DFT results

- GaAuS2 (space group I-42d): PET-MAD-S 1.6 (machine-learned potential) lowest optical phonon at the zone centre (negative if imaginary) -51.35 cm⁻¹
- ordered Pb3Mo0.5W1.5O9 (space group R3): DFT (r2SCAN) formation energy -1.90 eV/atom
- TiTaMoGa (space group P4mm): DFT (r2SCAN) shear modulus 87.8 GPa, Young's modulus 226 GPa, Poisson ratio 0.29, density 10.2 g/cm³, hydrostatic bulk modulus 178 GPa, universal anisotropy index 0.04
- Li2CaAu3 (space group P63/mmc), (10-12) surface: DFT (r2SCAN) surface energy 0.77 J/m2
- ZrNi3(0001) deposited on cubic CdSe(111)A: r2SCAN+rVV10 with HSE06 band edges (remark: this method failed a lab check: a barrier's change between two metals on one substrate) electron barrier 0.226 eV, hole barrier 1.16 eV
- GaAu6Ag5 (space group Cmmm): DFT (r2SCAN) mean interband ε2 from 800 to 2500 nm 36
- Ca4AuInN2 (space group Amm2): DFT (r2SCAN) states at the Fermi level 0.22 per eV per atom
- Pt2IrMg (space group Cmmm): DFT (r2SCAN) mean Bader charge (Mg) 1.63 e, mean Bader charge (Ir) -0.20 e, mean Bader charge (Pt) -0.72 e
- V6WCo (space group Pm-3): DFT (r2SCAN) volume 13.3 Å³/atom
- AlGaO3 (space group R32), aluminum monovacancy: r2SCAN with HSE06 band edges transition level above valence band (-2/-3) 2.71 eV, transition level below conduction band (-2/-3) 3.32 eV
- Dy2OS2 (space group Pnma): DFT (r2SCAN) bulk modulus 87 GPa
- α-PbF2 (space group Pnma): DFT (r2SCAN) r2SCAN gap without the coupling 4.78 eV; vs observed: PbF2 (cubic, Fm-3m): band gap = 5.0 eV
- SrBa8B6N12 (space group Pm-3m): DFT (r2SCAN) strongest infrared line 1644 cm-1, strongest infrared line's intensity 10929 km/mol, total infrared intensity 24444 km/mol, highest polar longitudinal frequency 1726 cm-1
- SnSbSe2 (space group P21/m): DFT (r2SCAN) formation energy -0.26 eV/atom
- amorphous Ge36As33Se31: DFT (r2SCAN) (remark: a learned potential made the glass) static dielectric constant 18.026
- NbGa3(001) covered by Ti2AlN(0001): r2SCAN+rVV10 work of separation 4.62 J/m², shortest distance across 2.63 Å, contact potential 0.225 eV
- Cs2AuBr4 (space group P4/mmm): r2SCAN+rVV10 mean electron effective mass 5.10 m_e
- ScNa2SbS4 (space group Imma): DFT (r2SCAN) mean electron effective mass 0.85 m_e
- C6H18Cl4CoN2 (space group P-1): r2SCAN+rVV10 electrons per atom (filled shells, C 2p) 3.0, band centre from the valence band top (filled shells, C 2p) -5.26 eV, electrons per atom (filled shells, Cl 3p) 5.6, band centre from the valence band top (filled shells, Cl 3p) -2.67 eV
- TcKRb2O4 (space group I-4): r2SCAN shifted to the HSE06 gap refractive index at 589 nm (across c) 1.97, refractive index at 589 nm (along c) 1.83
- Pd6Ti5Zr (space group Cmmm): DFT (r2SCAN) field gradient Vzz (Zr) -3.45 ×10²¹ V/m², field gradient's asymmetry (Zr) 0.02, quadrupole coupling size (Zr) 14.7 MHz, highest NQR line (Zr) 4.40 MHz
- cesium tetrabromogallate (space group Pnma): r2SCAN+rVV10 calculated band gap 3.99 eV
- Fe6NbGe6 (space group P6/mmm), neutral niobium monovacancy, Nb-rich: DFT (r2SCAN) unrelaxed formation energy 1.60 eV, change of net moment 0.0 μB
- Cu2CdSiTe4(103) covered by ZnTe(110), fit 3: r2SCAN+rVV10 work of separation 0.291 J/m², shortest distance across 2.42 Å, interface dipole -0.205 eV